## In2Pt3Pd3 (Pmmm, no. 47)
r2SCAN meta-GGA results
unscreened Drude plasma energy: 4.86 eV
lowest principal unscreened plasma frequency: 4.59 eV
first (lowest) plasmon energy: 21.79 eV
−ε′/ε″ (633 nm): 0.35
αs (opaque sample): 36 %
daylight transmission at 10 nm thickness: 18 %

## Sn6SiGe7 (R3m)
GGA-PBEsol results
formation energy from the elements: 0.1 eV/atom

## ScGa(BO3)2 (R-3)
r2SCAN meta-GGA results
EFG Vzz (Sc): -2.61 ×10²¹ V/m²
Sc quadrupolar asymmetry parameter ηQ: 0.00
Sc quadrupolar coupling constant CQ (absolute value): 13.9 MHz
highest-frequency Sc NQR line: 2.98 MHz
EFG Vzz (Ga): -1.07 ×10²¹ V/m²
Ga quadrupolar asymmetry parameter ηQ: 0.00

## VCs4Te4 (P42/nmc, no. 137)
r2SCAN+SOC results
V orbital magnetic moment (spin quantization axis along c): -0.040 Bohr magnetons
Te orbital magnetic moment (spin quantization axis along c): 0.004 Bohr magnetons
local orbital moment on V for spin quantisation along the a axis: -0.021 Bohr magnetons
local orbital moment on Te for spin quantisation along the a axis: 0.005 Bohr magnetons

## SnGeTe3 (P21/c, no. 14)
r2SCAN+rVV10 results
crystallographic density Dx: 5.685 g/cm3
average nearest-neighbour interatomic distance: 2.674 Å
a: 7.919 Å
cell length b: 11.05 Å
c-axis length: 7.945 Å
interaxial angle β in the conventional cell: 105.3 deg

## Zn4AuAgLa2 (Amm2, no. 38)
r2SCAN meta-GGA results
C_abs/V of a small sphere in water (400–700 nm): 20 μm²/μm³
C_abs/V of a small sphere in water (700–1350 nm): 5.4 μm²/μm³

## Mg3Se2S (Cc), S on Se's site, site 4a at 0.38 0.25 0.63, in the growth that favours it most
r2SCAN+rVV10 with HSE06 band edges results
energy of formation for net charge 0 with the electron chemical potential at the VBM: 0.10 eV

## AlAu3Hf (Pm-3m, no. 221)
r2SCAN meta-GGA results
spectral reflectance R(λ) at 450 nm: 37 %
spectral reflectance R(λ) at 550 nm: 52 %
spectral reflectance R(λ) at 633 nm: 63 %
spectral reflectance R(λ) at 650 nm: 65 %

## GdOH (R-3m, no. 166)
GGA-PBEsol results
VRH shear modulus G: 57.50 GPa
E_VRH: 147.0 GPa
c11: 207.5 GPa
c12: 90.52 GPa
c13: 60.67 GPa
c33: 168.2 GPa

## Cd4MgS5 (I-4, no. 82), sulfur-on-cadmium antisite defect (S_Cd)
HSE06 hybrid DFT results
(-1/-2) level relative to the valence band maximum: 2.16 eV
(-1/-2) level's depth below the conduction band minimum: 0.42 eV

## PdAu4Sn (C2/m)
r2SCAN meta-GGA results
interband ε2 at 0.5 eV: 83
interband ε2 at 0.75 eV: 64
interband ε2 at 1 eV: 41
interband ε2 at 1.25 eV: 30
interband ε2 at 1.5 eV: 21
interband ε2 at 2 eV: 15

## NbZrSiC (P63mc, no. 186)
MACE-MPA-0 (machine-learned potential) results
frequency of the lowest Γ-point optical mode (negative values denote imaginary frequencies): 87.91 1/cm

## Au3Ni2La (Imm2, no. 44)
r2SCAN meta-GGA results
interband ε2 at 0.5 eV: 41
interband ε2 at 0.75 eV: 57
interband ε2 at 1 eV: 57
interband ε2 at 1.25 eV: 41
interband ε2 at 1.5 eV: 31
interband ε2 at 2 eV: 19

## Sc2La2O (P4/mmm, no. 123)
r2SCAN meta-GGA results
L* value: 79
a*: 4
CIELAB b*: 1
C* (CIELAB color): 4

## CaTi(BO3)2 (R-3)
r2SCAN meta-GGA results
band center of the strongest IR absorption: 1207 1/cm
intensity of the strongest IR band: 7139 km/mol
total integrated IR intensity: 13462 km/mol
highest polar longitudinal optical phonon frequency: 1398 1/cm

## In4CO4 (Cmc21, no. 36)
r2SCAN meta-GGA results
volume per atom: 19 A^3/atom